Calculated properties

| Compound | Functional | Unit cell volume (Z = 1) [Å³] | Volume per atom [Å³] |
|---|---|---|---|
| alpha-tantalum hemicarbide | PBE0 | 41.19 | 13.73 |